First-principles data

Formula  Space group  Case  lab value  Theory  Remark  Result
Ba2Co2Al2F3  P4/nmm  -  -  r2SCAN meta-GGA  -  ρ_calc 5.05 g/cc; energy above the lowest-energy combination of other phases 201 meV atom⁻¹; atomisation energy per atom 4.72 eV/atom; density of states at the Fermi level 0.21 per eV per atom
MgZnSSe  P3m1  -1.5% equibiaxial strain in (0001)  -  PET-OMat-S (machine-learned potential)  -  energy difference ΔE with respect to the unstrained lattice 3.346 meV atom⁻¹; mean in-plane stress σ∥ (positive = tensile) -1.567 GPa
Nb4CN3  Cmmm  shear strain of +3.38% between the [001] and [010] directions  -  r2SCAN meta-GGA  -  N(E) within ~0.2 eV of EF 0.374 states/eV per atom; energy difference ΔE with respect to the unstrained lattice 5.059 meV atom⁻¹; shearing stress 4.476 GPa
W2C  P-31m  -  W2C (hexagonal): density 17.2 g/cm³ (theoretical density), cohesive energy 8.44 eV per atom (atomization energy from thermochemical data at 298 K)  r2SCAN meta-GGA  -  ρ_calc 16.86 g/cc; energy above the lowest-energy combination of other phases 127 meV atom⁻¹; atomisation energy per atom 7.84 eV/atom; density of states at the Fermi level 0.54 per eV per atom
K3Mn2Sb3O12  P1  -  -  r²SCAN+U  -  largest atomic magnetic moment 4.16 μ_B; saturation magnetisation μ_0M_s 0.00 T; magnetic energy difference ΔE = E_other − EFM (lowest-energy other order) -4 meV per magnetic atom
Li4Sr3Si2N6  C2/m  -  -  r2SCAN meta-GGA  without LO-TO splitting  maximum zone-center phonon frequency (no LO-TO splitting) 850 cm⁻¹
D022 TiAl3  -  -  -  r2SCAN meta-GGA  -  N(E) within ~0.2 eV of EF 0.404 states/eV per atom; mean magnitude of the group velocity on the Fermi surface 4.999 10⁵ m/s; unscreened plasma energy averaged over polarisation directions 4.412 eV; ab-plane unscreened plasma frequency 4.553 eV; ħω_p,c 4.113 eV; ⟨ρλ⟩ (orientational average) 14.35 10⁻¹⁶ Ω m²
InAl2N3  I-4m2  -3% equibiaxial strain in (001)  -  DFT (PBEsol)  -  minimum optical phonon frequency ω_min at the Γ point (imaginary modes negative) 146.2 cm⁻¹; average lattice thermal conductivity at 300 K 102.1 W/(m K); lattice thermal conductivity perpendicular to the c axis at 300 K 127.7 W/(m K); direction-averaged lattice contribution to the thermal conductivity at 300 K with every element isotopically pure 102.8 W/(m K)